{"formula": "LiAlF4", "sg": "Cmc21", "xc": "r2SCAN meta-GGA", "volume of the unit cell [Å³]": 259.9, "number of formula units Z": 4, "volume per atom [Å³]": 10.83}
{"formula": "Ni3ZnN", "sg": "Pm-3m", "xc": "DFT (PBEsol)", "volume of the unit cell (Z = 1) [Å³]": 51.05}
{"formula": "Al2Pt2La", "sg": "P4/nmm, no. 129", "xc": "r2SCAN meta-GGA", "volume of the unit cell (Z = 2) [Å³]": 195.0}
{"formula": "SnSi4", "sg": "Cm", "xc": "MACE-MPA-0 (machine-learned potential)", "volume of the unit cell [Å³]": 465.6, "number of atoms in the cell": 20, "volume per atom [Å³]": 23.28}
{"formula": "NiFeZr2Hf2As2", "sg": "Pm, no. 6", "xc": "PET-OMat-S (machine-learned potential)", "volume of the unit cell [Å³]": 140.5, "number of formula units Z": 1}
{"formula": "Al3Zn5Y2", "sg": "Ibam, no. 72", "xc": "r2SCAN meta-GGA", "volume of the unit cell (Z = 4) [Å³]": 726.4, "volume per atom [Å³]": 18.16}
{"formula": "Ag6RaCl8", "sg": "R-3, no. 148", "xc": "r2SCAN+rVV10", "volume of the unit cell (hexagonal axes) [Å³]": 1120, "number of atoms in the cell": 45}
{"formula": "Ga3BP3Sb", "sg": "Amm2, no. 38", "xc": "r2SCAN meta-GGA", "volume of the unit cell [Å³]": 315.8, "number of atoms in the cell": 16}
{"formula": "HfPbS3", "sg": "Pnma, no. 62", "xc": "DFT (PBE)", "volume of the unit cell [Å³]": 496.9, "number of formula units Z": 4}
{"formula": "SnCoMgS3", "sg": "Pnma, no. 62", "xc": "r2SCAN meta-GGA", "volume of the unit cell [Å³]": 534.0, "number of atoms in the cell": 24}
{"formula": "cadmium hafnate", "sg": "R-3, no. 148", "xc": "HSE06 hybrid DFT", "volume of the unit cell (hexagonal axes) [Å³]": 395.6, "number of formula units Z": 6}
{"formula": "Cu2MgCaAs2", "sg": "P-3m1, no. 164", "xc": "DFT (PBE)", "volume of the unit cell (Z = 1) [Å³]": 111.0}
{"formula": "Bi2CrTi4", "sg": "I4/mcm, no. 140", "xc": "r2SCAN meta-GGA", "volume of the unit cell [Å³]": 565.3, "number of formula units Z": 4}
{"formula": "AlGe2Sb", "sg": "I-42d, no. 122", "xc": "HISS", "volume of the unit cell [Å³]": 416.3, "number of atoms in the cell": 16, "volume per atom [Å³]": 26.02}
{"formula": "Te4Sb3AsI4", "sg": "Cm", "xc": "DFT-LDA", "volume of the unit cell (24 atoms) [Å³]": 804.1}
{"formula": "La2EuTe4", "sg": "I-42d, no. 122", "xc": "PBE+U", "volume of the unit cell (28 atoms) [Å³]": 928.5}
{"formula": "C15 Mo2Zr", "xc": "HSE06 hybrid DFT", "volume of the unit cell (Z = 8) [Å³]": 430.1}
{"formula": "Zn5Ca", "sg": "P6/mmm, no. 191", "xc": "PET-OMAD-S (machine-learned potential)", "volume of the unit cell [Å³]": 100.2, "number of formula units Z": 1, "volume per atom [Å³]": 16.69}
{"formula": "RuTl2Cl2Br4", "sg": "C2/m, no. 12", "xc": "MACE-MPA-0 (machine-learned potential)", "volume of the unit cell (18 atoms) [Å³]": 578.3, "volume per atom [Å³]": 32.13}
{"formula": "GeSi7", "sg": "Pm, no. 6", "xc": "r2SCAN meta-GGA", "volume of the unit cell (8 atoms) [Å³]": 163.5}
{"formula": "LaSe2", "sg": "P21/c", "xc": "r2SCAN meta-GGA", "volume of the unit cell (12 atoms) [Å³]": 316.2, "volume per atom [Å³]": 26.35}
{"formula": "V2Se", "sg": "P4/nmm, no. 129", "xc": "rVV10", "volume of the unit cell (Z = 2) [Å³]": 98.39}
{"formula": "AlAgPtRh", "sg": "F-43m, no. 216", "xc": "LAK", "volume of the unit cell (16 atoms) [Å³]": 254.8, "volume per atom [Å³]": 15.93}
{"formula": "Co4LaB", "sg": "P6/mmm, no. 191", "xc": "DFT (PBE)", "volume of the unit cell [Å³]": 155.8, "number of formula units Z": 2}
{"formula": "Ba5Bi2OSe", "sg": "P4/mmm", "xc": "HSE06 hybrid DFT", "volume of the unit cell [Å³]": 341.2, "number of formula units Z": 1}
{"formula": "Lu3O4", "sg": "C2/m, no. 12", "xc": "r2SCAN+rVV10", "volume of the unit cell [Å³]": 385.8, "number of formula units Z": 4}
{"formula": "In2SbCl", "sg": "R-3m, no. 166", "xc": "PET-OMat-S (machine-learned potential)", "volume of the unit cell (hexagonal axes, Z = 3) [Å³]": 375.5, "volume per atom [Å³]": 31.29}
{"formula": "Cd2MgCaO4", "sg": "Cmmm, no. 65", "xc": "DFT (PBEsol)", "volume of the unit cell (Z = 2) [Å³]": 196.9}
{"formula": "cubic PbTiO3", "sg": "Pm-3m", "xc": "MACE-MPA-0 (machine-learned potential)", "volume of the unit cell [Å³]": 62.80, "number of atoms in the cell": 5}
{"formula": "MnLiNaBr4", "sg": "I-4, no. 82", "xc": "PET-OMat-S (machine-learned potential)", "volume of the unit cell [Å³]": 476.5, "number of formula units Z": 2}
{"formula": "PdCuK2F6", "sg": "I4/mmm, no. 139", "xc": "r2SCAN meta-GGA", "volume of the unit cell (Z = 2) [Å³]": 285.8}
{"formula": "Pt3Zn3As2", "sg": "Pmm2", "xc": "DFT (PBEsol)", "volume of the unit cell [Å³]": 122.7, "number of formula units Z": 1, "volume per atom [Å³]": 15.34}